TiNb4 (I4/m) was studied in DFT-r2SCAN, where its unit cell volume (Z = 2) equals 178.4 Å³.
Within DFT-PBEsol, In2Al4N3P3 (P3m1) is found to have a unit cell volume of 202.0 Å³ and a number of atoms in the cell of 12.
Within PET-MAD-S 1.6 (machine-learned potential), Y5Si3C (P63/mcm) is found to have a unit cell volume (18 atoms) of 404.0 Å³.
Within DFT-r2SCAN, Sc₃MgRh₄ (R3̄m) is found to have a unit cell volume (hexagonal axes) of 385.4 Å³ and a number of atoms in the cell of 24.
Within DFT-HSE06, CdCu₂SnTe₃Se (Cm) is found to have a unit cell volume (16 atoms) of 464.2 Å³.
ScHf2Zr2 (C2/m) was studied in DFT-r2SCAN, where its unit cell volume equals 230.3 Å³, its number of formula units Z equals 2 and its volume per atom equals 23.03 Å³.
Within DFT-r2SCAN, Sr₃Mg₂CoO₆ (C2) is found to have a unit cell volume of 365.4 Å³, a number of atoms in the cell of 24 and a volume per atom of 15.22 Å³.
Ca₂Ga₂O₅ (Pbca) was studied in DFT-r2SCAN, where its unit cell volume (72 atoms) equals 910.8 Å³.
ordered In₀.₅Ga₀.₅Te (P6̄m2) was studied in MACE-MPA-0+D3(BJ) (machine-learned potential), where its unit cell volume (8 atoms) equals 258.3 Å³ and its volume per atom equals 32.29 Å³.
BeCdSSe (P3m1) was studied in PET-OMat-S (machine-learned potential), where its unit cell volume equals 85.99 Å³ and its number of atoms in the cell equals 4.
Tm6CoBi2 (P-62m) was studied in r²SCAN+rVV10, where its unit cell volume (Z = 1) equals 233.5 Å³.
Within SevenNet-0 (machine-learned potential), RuCo5Al6 (Cmmm) is found to have a unit cell volume (Z = 2) of 288.2 Å³ and a volume per atom of 12.01 Å³.